Ti-Ni-Pt-Sn compound Ti2NiPtSn2 (Pm, #6) by r²SCAN => unit cell volume (24 atoms) 444.2 Å³, volume per atom 18.51 Å³
Cd5S4Te (I4/m, #87) by SevenNet-l3i5 (machine-learned potential) => cell volume 451.3 Å³, number of formula units Z 2